Calculated properties

formula	symmetry	system	method	remark	result
Sr2Au2Zn	C2/m	-	DFT-r2SCAN	-	energy above hull (E_hull) 15 meV atom⁻¹; E_coh 3.07 eV per atom; electronic DOS g(EF) 0.46 per eV per atom; band-structure Sommerfeld coefficient γ_band 5.35 mJ/(mol K²); ρ 8.03 g cm⁻³; ΔEf with SOC -0.692 eV per atom
CaMg6	Pnma	-	DFT-r2SCAN	-	energy above hull (E_hull) 33 meV atom⁻¹; E_coh 1.79 eV per atom; electronic DOS g(EF) 0.39 per eV per atom; band-structure Sommerfeld coefficient γ_band 6.37 mJ/(mol K²); ρ 1.73 g cm⁻³
Zr5TaSi4	P4/m	-	DFT-r2SCAN	-	vibrational entropy at 50 K 13 J/(mol K); vibrational entropy at 100 K 65 J/(mol K); vibrational entropy at 200 K 176 J/(mol K); vibrational entropy at 298 K 260 J/(mol K); vibrational entropy at 600 K 424 J/(mol K); vibrational entropy at 1000 K 549 J/(mol K)
Ho5Ge3C	P63/mcm	-	DFT-r2SCAN	-	energy above hull (E_hull) 14 meV atom⁻¹; electronic DOS g(EF) 0.71 per eV per atom; band-structure Sommerfeld coefficient γ_band 14.94 mJ/(mol K²); ρ 8.88 g cm⁻³
Ti3Co5Al4	Pmm2	-	PBEsol+DMFT	-	coefficient of the T-linear term in the electronic heat capacity 31.03 mJ/(mol K²)
ScSbSe2	P21/m	-	PET-MAD, harmonic, on a structure that the potential relaxed and DFT didn't	-	MLIP ratio of the top to the bottom of the first phonon gap (1 if gapless) 1; zero-point energy from a machine-learned potential 26.6 meV atom⁻¹; S_vib (298 K, MLIP) 153.6 J/(mol K)
LiFe2B2	I4/mmm	-	PBEsol+DMFT	-	coefficient of the T-linear term in the electronic heat capacity 25.220 mJ/(mol K²)
LTT La2NiO4	-	-	r2SCAN+U	-	vibrational entropy at 50 K 14.0 J/(mol K); vibrational entropy at 100 K 49.7 J/(mol K); vibrational entropy at 200 K 120.4 J/(mol K); vibrational entropy at 298 K 175.0 J/(mol K); vibrational entropy at 600 K 286.3 J/(mol K); vibrational entropy at 1000 K 372.4 J/(mol K)
NbNi14Al	P4/mmm	-	DFT-r2SCAN	-	energy above hull (E_hull) 47 meV atom⁻¹; E_coh 4.84 eV per atom; electronic DOS g(EF) 1.03 per eV per atom; band-structure Sommerfeld coefficient γ_band 38.9 mJ/(mol K²); ρ 8.86 g cm⁻³
ZrFeZn11	C2/m	-	DFT-r2SCAN	-	energy above hull (E_hull) 37 meV atom⁻¹; E_coh 2.16 eV per atom; electronic DOS g(EF) 0.35 per eV per atom; band-structure Sommerfeld coefficient γ_band 10.8 mJ/(mol K²); ρ 7.66 g cm⁻³
Fe2Ir3	R-3m	-	PBEsol+DMFT	-	coefficient of the T-linear term in the electronic heat capacity 58.25 mJ/(mol K²)
Zr6CrSb2	P-62m	-1.5% uniaxial strain along [1-100], other dimensions held	PBEsol+DMFT	-	coefficient of the T-linear term in the electronic heat capacity 17.676 mJ/(mol K²)
a-Mo3W2	-	-	DFT-r2SCAN	a learned potential made the glass; some cells are partly ordered	phonon entropy at room temperature 4.26 k_B per atom; zero-point energy 28.7 meV atom⁻¹
MnFeRh6	P4/mmm	-	DFT-r2SCAN	-	energy above hull (E_hull) 20 meV atom⁻¹; E_coh 5.24 eV per atom; electronic DOS g(EF) 0.88 per eV per atom; band-structure Sommerfeld coefficient γ_band 16.48 mJ/(mol K²); ρ 11.12 g cm⁻³
TaFeCoSi	F-43m	-	PBEsol+DMFT	-	coefficient of the T-linear term in the electronic heat capacity 27.960 mJ/(mol K²)
Mg3AuBi	P21/m	-	DFT-r2SCAN	-	energy above hull (E_hull) 94 meV atom⁻¹; E_coh 2.51 eV per atom; electronic DOS g(EF) 0.31 per eV per atom; band-structure Sommerfeld coefficient γ_band 3.65 mJ/(mol K²); ρ 6.81 g cm⁻³; ΔEf with SOC -0.344 eV per atom